[r2SCAN+rVV10] intermetallic FeSnPb (Ima2), AFM, alternating (001) planes (remark: doubtful: it includes the strain energy of another functional's geometry): energy relative to the ferromagnetic start = 0.52 meV per Fe atom